Computed values

When LiTa3O8 [C2/c] is calculated with r2SCAN+rVV10, the volume of the unit cell (Z = 4) is 542.9 Å³.
We ran r²SCAN on Pb2Fr5F9 [I4/mmm] and found that its volume of the unit cell is 847.7 Å³ and its number of atoms in the cell is 32.
When Cu2Ca2SbAs [Imma] is calculated with HSE06, the volume of the unit cell is 517.0 Å³ and the number of atoms in the cell is 24.
When AlNi4V [C2/m] is calculated with r²SCAN, the volume of the unit cell (Z = 2) is 134.4 Å³.
We ran LDA on Sr3BaF8 [Pm-3m] and found that its volume of the unit cell is 192.6 Å³ and its number of atoms in the cell is 12.
When VSe3 [P21/m] is calculated with r2SCAN+rVV10, the volume of the unit cell (16 atoms) is 348.6 Å³.
We ran r²SCAN on GeSi5 [Imm2] and found that its volume of the unit cell (12 atoms) is 245.9 Å³.
We ran r²SCAN on Os3PaB [P6_3/mmc] and found that its volume of the unit cell (20 atoms) is 298.6 Å³.
When SnHgCu2Te2Se2 [C2] is calculated with r²SCAN, the volume of the unit cell (16 atoms) is 437.6 Å³.
When V2Al [I4/mmm] is calculated with OFR2, the volume of the unit cell is 83.14 Å³ and the number of formula units Z is 2.
When GaZn2AgS4 [I-4] is calculated with r²SCAN, the volume of the unit cell (16 atoms) is 327.8 Å³.
When AlBN2 [P-4m2] is calculated with GGA-PBEsol, the volume of the unit cell is 64.14 Å³, the number of formula units Z is 2 and the volume per atom is 8.018 Å³.
When rock-salt BiLu [Fm-3m] is calculated with r²SCAN, the volume of the unit cell (Z = 4) is 238.6 Å³.
We ran GAM on Bi3In4Sb [P-43m] and found that its volume of the unit cell is 340.0 Å³ and its number of formula units Z is 1.
When ScSbO4 [Cmmm] is calculated with PET-OMAD-S (machine-learned potential), the volume of the unit cell (12 atoms) is 142.8 Å³.
We ran rev-vdW-DF2 on SnTl2F2Br2Cl2 [C2/m] and found that its volume of the unit cell is 473.2 Å³, its number of formula units Z is 2 and its volume per atom is 26.29 Å³.
When Pt7Nb [P-1] is calculated with MACE-MPA-0 (machine-learned potential), the volume of the unit cell is 127.0 Å³, the number of atoms in the cell is 8 and the volume per atom is 15.88 Å³.
When WTeO6 [R-3] is calculated with r²SCAN, the volume of the unit cell (hexagonal axes) is 291.8 Å³ and the number of formula units Z is 3.
When Sr6Si5N2 [Pmmn] is calculated with r²SCAN, the volume of the unit cell is 641.2 Å³ and the number of formula units Z is 2.
When ZrHfBr8 [P2] is calculated with r2SCAN+D3(BJ)-ATM, the volume of the unit cell (10 atoms) is 327.8 Å³.
We ran PET-MAD-S 1.6 (machine-learned potential) on SnGe [Fm-3m] and found that its volume of the unit cell is 191.5 Å³, its number of atoms in the cell is 8 and its volume per atom is 23.93 Å³.
We ran r2SCAN+rVV10 on Al2Ca3As4 [C2/c] and found that its volume of the unit cell is 860.8 Å³ and its number of formula units Z is 4.
We ran MACE-MPA-0 (machine-learned potential) on AlNi5As [P4/mmm] and found that its volume of the unit cell (7 atoms) is 85.80 Å³.
When GaAs [P6_3/mmc] is calculated with GFN1-xTB (tight binding), the volume of the unit cell (Z = 2) is 79.23 Å³.
When TeOCl2 [Pca2_1] is calculated with r2SCAN+D3(BJ) (remark: doubtful: it relaxed to a cell whose proportions differ from the given one's by over 8%), the volume of the unit cell (Z = 4) is 360.7 Å³.
We ran GGA-PBEsol on ZnMgO2 [Pmn2_1] and found that its volume of the unit cell is 94.86 Å³ and its number of atoms in the cell is 8.
When Al3MgBa [I-4m2] is calculated with OFR2, the volume of the unit cell is 246.2 Å³ and the number of formula units Z is 2.
We ran r²SCAN on In4NP2Sb [P-4m2] and found that its volume of the unit cell (8 atoms) is 197.9 Å³.
When Ga3Al3AgSr [P4mm] is calculated with HSE06, the volume of the unit cell is 164.8 Å³ and the number of atoms in the cell is 8.
We ran r2SCAN+U on InNiTlI6 [P-1] and found that its volume of the unit cell (Z = 6) is 2507 Å³.
When Cd2ZnS3 [C2] is calculated with PET-OMat-S+D3(BJ) (machine-learned potential), the volume of the unit cell (Z = 4) is 554.8 Å³ and the volume per atom is 23.11 Å³.
We ran MACE-MPA-0 (machine-learned potential) on ZnRh2Co [P4/mmm] and found that its volume of the unit cell (4 atoms) is 53.68 Å³ and its volume per atom is 13.42 Å³.